DFT results

Within r²SCAN, tetragonal WIr$_2$In in P4/mmm, #123 is found to have a cell volume of 63.22 Å³ and a number of atoms in the cell of 4.
Within r2SCAN+SOC, monoclinic PdPtAuCu$_2$ in Cm, #8 is found to have a cell volume of 142.1 Å³ and a number of formula units Z of 2.
Within SOGGA, Zr2AgAuCd4 in Amm2 is found to have a cell volume (16 atoms) of 310.3 Å³.
orthorhombic WSnS$_4$ in Pmmn, #59 was studied in rVV10, where its cell volume (Z = 2) equals 263.0 Å³.
monoclinic CuHg$_2$GaTe$_3$S in Cm, #8 was studied in r²SCAN, where its cell volume (Z = 2) equals 459.7 Å³.
Within Stillinger-Weber (force field), hexagonal zinc sulfide in P6$_3$mc, #186 is found to have a cell volume (Z = 16) of 632.3 Å³.
rhombohedral RbCd$_2$BO$_3$BrCl in R3, #146 was studied in Hartree-Fock, where its cell volume (hexagonal axes, Z = 3) equals 766.4 Å³ and its volume per atom equals 28.39 Å³.
tetragonal VRh$_8$ in I4/mmm, #139 was studied in GFN1-xTB (tight binding), where its cell volume equals 241.6 Å³, its number of formula units Z equals 2 and its volume per atom equals 13.42 Å³.
Within SevenNet-0 (machine-learned potential), monoclinic Sc$_2$InN$_3$ in C2/c, #15 is found to have a cell volume of 286.9 Å³ and a number of atoms in the cell of 24.
Within MACE-MPA-0+D3(BJ) (machine-learned potential), tetragonal germanium disulfide in P4$_2$/nmc, #137 is found to have a cell volume (Z = 2) of 131.9 Å³ and a volume per atom of 21.98 Å³.
Within PBE+U, orthorhombic PrGdS$_3$ in Cmcm, #63 is found to have a cell volume of 495.2 Å³, a number of formula units Z of 4 and a volume per atom of 24.76 Å³.
Within r2SCAN+rVV10, VOBr2 in Immm is found to have a cell volume (8 atoms) of 166.1 Å³.
SnGe5 in P21 was studied in PET-MAD-S 1.6 (machine-learned potential), where its cell volume (Z = 2) equals 270.3 Å³.
rhombohedral CsAcS$_2$ in R$\bar{3}$m, #166 was studied in GGA-PBEsol, where its cell volume (hexagonal axes, Z = 3) equals 405.6 Å³ and its volume per atom equals 33.80 Å³.
Within HSE06, trigonal ErAgTe$_2$ in P3m1, #156 is found to have a cell volume (Z = 1) of 126.3 Å³.
Within AM05, NaCl-type sodium bromide is found to have a cell volume (8 atoms) of 215.9 Å³.
rhombohedral Pt$_3$SiGe$_4$ in R3m, #160 was studied in optB88-vdW, where its cell volume (hexagonal axes, 24 atoms) equals 495.0 Å³ and its volume per atom equals 20.63 Å³.
Within r2SCAN+rVV10, Hg3ZnS4 in P3121 is found to have a cell volume (24 atoms) of 520.1 Å³.
orthorhombic RbCuHfS$_3$ in Cmcm, #63 was studied in r2SCAN+rVV10, where its cell volume equals 525.8 Å³ and its number of formula units Z equals 4.
Within PET-MAD-S 1.6 (machine-learned potential), LiInO2 in I41/amd is found to have a cell volume (16 atoms) of 174.4 Å³.
Within r2SCAN+U+rVV10, monoclinic RbZnVCl$_6$ in C2, #5 is found to have a cell volume (Z = 2) of 494.8 Å³ and a volume per atom of 27.49 Å³.
Within r²SCAN, tetragonal LuPd$_2$Cd in P4/mmm, #123 is found to have a cell volume (Z = 1) of 73.28 Å³.
cubic ScYOsMg in F$\bar{4}$3m, #216 was studied in GGA-PBE, where its cell volume equals 326.9 Å³ and its number of formula units Z equals 4.
Within LDA, cubic hafnium disulfide in Fd$\bar{3}$m, #227 is found to have a cell volume of 1010 Å³ and a number of atoms in the cell of 48.